InS (C2/m) was studied in PBE+D3(BJ), where its volume of the conventional unit cell (8 atoms) equals 183.5 Å³.
Within r2SCAN, YNiIn (P-62m) is found to have a unit-cell volume (9 atoms) of 180.1 Å³.
Within PET-OMAD-S (machine-learned potential), CuPt-ordered GaAlAs2 (R3m) is found to have a unit cell volume (hexagonal axes) of 274.0 Å³, a number of atoms in the cell of 12 and a volume per atom of 22.83 Å³.
Within PBEsol, SnGe7Si4 (P3m1) is found to have a unit cell volume of 272.0 Å³ and a number of atoms in the cell of 12.
Ba2YBiO6 (C2/m) was studied in r2SCAN, where its volume of the conventional unit cell (Z = 2) equals 317.2 Å³.
Within r2SCAN, Mg2W3O8 (P63mc) is found to have a volume of the unit cell (Z = 2) of 287.0 Å³ and a volume per atom of 11.04 Å³.
Within PBEsol, MnGe2 (Fmmm) is found to have a volume of the unit cell (12 atoms) of 161.2 Å³.
AgGaI3Br (P1) was studied in r2SCAN+rVV10, where its unit cell volume (Z = 1) equals 220.1 Å³.